First-principles data

Crystal, Symmetry, Functional, Remark, Result, expt.
monoclinic CsAlTe₂, C2/c, r2SCAN+rVV10, -, density ρ 4.31 g/cc; energy relative to competing phases 11 meV/atom; cohesive energy per atom 3.38 eV/atom, -
rhombohedral Co₆Ir, R3̄, r2SCAN, -, density ρ 11.22 g/cc; cohesive energy per atom 5.06 eV/atom; electronic DOS g(EF) 0.65 per eV per atom, -
tetragonal Li₁₀Sr₅Ge₄SiO₂₀, I4̄, r2SCAN, -, density ρ 4.10 g/cc; energy relative to competing phases 8 meV/atom; cohesive energy per atom 5.07 eV/atom, -
Al-Mg-O glass (cation ratio Al:Mg = 86:14), -, r2SCAN+rVV10, a learned potential made the glass, density ρ 3.137 g/cc; modulus of elasticity 151.045 GPa; cation coordination number (mean) 4.546; mean bond length ⟨d⟩ 1.835 Å; E_form -3.195 eV/atom, -
boron silicon zirconium oxide glass (B₀.₄₆Si₀.₃₁Zr₀.₂₃O₁.₇₇), -, r2SCAN+rVV10, a learned potential made the glass, density ρ 2.89 g/cc, -
triclinic HfSnMo₂O₁₀, P1̄, r2SCAN, -, density ρ 4.832 g/cc; avg. NN distance rNN 1.813 Å; a-axis lattice constant 5.754 Å; b 5.782 Å; c-axis length 7.638 Å; avg. NN distance at the Sn site (6 neighbors) 2.072 Å, -
KC7Bi3, P6/m, r2SCAN+rVV10, -, density ρ 5.99 g/cc; cohesive energy per atom 5.73 eV/atom; electronic DOS g(EF) 0.24 per eV per atom, -
Hf(SeO3)2, R-3, r2SCAN+rVV10, -, density ρ 5.00 g/cc; energy relative to competing phases 37 meV/atom; cohesive energy per atom 5.05 eV/atom, -
monoclinic copper monoxide, P2₁/c, r2SCAN+U, -, density ρ 6.67 g/cc; energy relative to competing phases 41 meV/atom, "CuO (tenorite, C2/c): density = 6.5 g/cm³"
hexagonal MoMnIr₆, P6̄m2, r2SCAN+rVV10, -, density ρ 19.25 g/cc; energy relative to competing phases 4 meV/atom; cohesive energy per atom 7.18 eV/atom; electronic DOS g(EF) 0.60 per eV per atom, -
rhombohedral MgB, R3̄m, r2SCAN+rVV10, -, density ρ 2.32 g/cc; energy relative to competing phases 14 meV/atom; cohesive energy per atom 4.18 eV/atom; electronic DOS g(EF) 0.23 per eV per atom, -
orthorhombic NbRuB₃, Cmcm, r2SCAN, -, density ρ 7.98 g/cc, -
hexagonal Mg₇Zn, P6̄m2, r2SCAN, -, density ρ 2.306 g/cc; avg. NN distance rNN 3.073 Å; a-axis lattice constant 6.240 Å; c-axis length 5.029 Å; avg. NN distance at the Zn site (12 neighbors) 3.095 Å, -
cubic Li₂PtSb, F4̄3m, r2SCAN+rVV10, -, density ρ 8.85 g/cc; energy relative to competing phases -24 meV/atom; cohesive energy per atom 3.75 eV/atom; electronic DOS g(EF) 0.30 per eV per atom, -
rhombohedral Y₄SbSe₃, R3̄m, r2SCAN, -, density ρ 5.85 g/cc; energy relative to competing phases 14 meV/atom; cohesive energy per atom 5.18 eV/atom; electronic DOS g(EF) 0.45 per eV per atom, -
zinc-blende beryllium monoxide, -, r2SCAN, -, density ρ 3.02 g/cc; energy relative to competing phases 7 meV/atom; cohesive energy per atom 6.27 eV/atom, "BeO (P63mc): cohesive energy = 1183.1 kJ/mol (298 K, enthalpy of atomisation at 298.15 K); BeO (alpha, hexagonal, P63mc): density = 3 g/cm³"